Calculated properties

Within DFT (r2SCAN), a L21 Zn₂AuAg(110) slab is found to have a work function of 4.72 eV.
Within r²SCAN+rVV10, rhombohedral AgPd₃Ba₈ (space group R3̄m, No. 166) is found to have a plasma frequency of 2.23 eV, a rms Fermi velocity of 3.80 ×10⁵ m/s, a resistivity times mean free path of 40.1 ×10⁻¹⁶ Ω m², a lowest plasma frequency of 2.19 eV, a highest plasma frequency of 2.25 eV and a resistivity times mean free path along best axis of 39.5 ×10⁻¹⁶ Ω m².
Bi2In4S9 (space group P-3c1) was studied in DFT (r2SCAN) (remark: without LO-TO splitting), where its highest zone-center phonon frequency equals 319 cm⁻¹.
Within hybrid DFT (HSE06), a pair made of Nb on the Sn site and In on the Sn site in tetragonal rutile tin dioxide is found to have a binding energy (positive if they attract) (Fermi level at the valence band's top) of 0.13 eV, a binding energy (positive if they attract) (Fermi level at mid-gap) of 0.70 eV, a binding energy (positive if they attract) (Fermi level at the conduction band's bottom) of 0.70 eV and a binding energy (positive if they attract) (between neutral defects) of 3.01 eV.